DFT results

RbBiMgPdO<sub>6</sub> (P6<sub>3</sub>22, no. 182) was studied in r²SCAN+rVV10, where its unit-cell volume (Z = 2) equals 336.2 Å³.
Within r2SCAN meta-GGA, intermetallic IrZnGa<sub>2</sub> (P4<sub>2</sub>/mnm, no. 136) is found to have a unit-cell volume of 280.8 Å³ and a number of formula units Z of 4.
Within r2SCAN meta-GGA, intermetallic Ag<sub>2</sub>Cu<sub>5</sub> (I4/mmm, no. 139) is found to have a unit-cell volume of 183.9 Å³, a number of formula units Z of 2 and a volume per atom of 13.14 Å³.
Within GGA-PBEsol, the barium strontium calcium oxide Ba<sub>2</sub>SrCaO<sub>4</sub> (P2/m, no. 10) is found to have a unit-cell volume (8 atoms) of 142.6 Å³.
Within GGA-PBEsol, the indium gallium aluminum antimonide In<sub>2</sub>GaAl<sub>2</sub>Sb<sub>5</sub> (I-4m2, no. 119) is found to have a unit-cell volume (20 atoms) of 622.3 Å³.
Within SevenNet-l3i5 (machine-learned potential), hexagonal Ti<sub>3</sub>Sn is found to have a unit-cell volume (Z = 2) of 144.0 Å³.
the calcium tin sulfide CaSnS<sub>3</sub> (Cmcm, no. 63) was studied in r²SCAN+SOC, where its unit-cell volume (20 atoms) equals 433.7 Å³.
Within GGA-PBEsol, Mg3ZnPb2S4Se2 (P1) is found to have a unit-cell volume of 311.3 Å³, a number of formula units Z of 1 and a volume per atom of 25.95 Å³.
Within r2SCAN meta-GGA, chromium diphosphide (CrP<sub>2</sub>) (Cmc2<sub>1</sub>, no. 36) is found to have a unit-cell volume (Z = 4) of 153.4 Å³.
MgPtIn (Pnma) was studied in r2SCAN meta-GGA, where its unit-cell volume (Z = 4) equals 230.5 Å³.
intermetallic PtAl<sub>4</sub>Ga (P4/mmm, no. 123) was studied in r²SCAN-L, where its unit-cell volume equals 105.5 Å³ and its number of atoms in the cell equals 6.
CsKNaYCl<sub>6</sub> (F-43m, no. 216) was studied in DFT-LDA, where its unit-cell volume (40 atoms) equals 1106 Å³.
Within optB88-vdW, B2 TiPt (Pm-3m) is found to have a unit-cell volume of 32.09 Å³ and a number of atoms in the cell of 2.
Within DFT-LDA, Ca<sub>2</sub>MgSO<sub>6</sub> (Fm-3m, no. 225) is found to have a unit-cell volume of 377.5 Å³ and a number of formula units Z of 4.
Within r2SCAN meta-GGA, LaY2Al (Immm) is found to have a unit-cell volume of 242.1 Å³, a number of formula units Z of 2 and a volume per atom of 30.26 Å³.
Ge<sub>6</sub>SiO<sub>8</sub> (P6<sub>3</sub>mc, no. 186) was studied in r2SCAN meta-GGA, where its unit-cell volume (30 atoms) equals 483.0 Å³.
ytterbium hexaboride (YbB<sub>6</sub>) (Pm-3m, no. 221) was studied in RPBE, where its unit-cell volume equals 71.82 Å³ and its number of formula units Z equals 1.
V<sub>4</sub>SiSb<sub>2</sub> (I4/mcm, no. 140) was studied in GGA-PBEsol, where its unit-cell volume (28 atoms) equals 439.0 Å³.
Bi<sub>7</sub>SbP<sub>6</sub>Se<sub>2</sub> (Cm, no. 8) was studied in PET-OMat-S (machine-learned potential), where its unit-cell volume equals 865.8 Å³ and its number of formula units Z equals 2.
intermetallic NbTa<sub>2</sub>Fe<sub>3</sub> (P4/mmm, no. 123) was studied in GGA-PBEsol, where its unit-cell volume equals 83.24 Å³, its number of atoms in the cell equals 6 and its volume per atom equals 13.87 Å³.
the rubidium scandium sulfide RbScS<sub>2</sub> (R-3m, no. 166) was studied in HSE06 hybrid DFT, where its unit-cell volume (hexagonal axes, Z = 3) equals 291.8 Å³.
intermetallic CoGaAl (Pnma, no. 62) was studied in r2SCAN meta-GGA, where its unit-cell volume (12 atoms) equals 176.2 Å³ and its volume per atom equals 14.68 Å³.
Within HSE06 hybrid DFT, MoCu2Ru2Ni3 (Pmm2) is found to have a unit-cell volume (8 atoms) of 98.10 Å³.
chalcopyrite AGS (I-42d, no. 122) was studied in PET-OMat-S (machine-learned potential), where its unit-cell volume equals 353.8 Å³ and its number of formula units Z equals 4.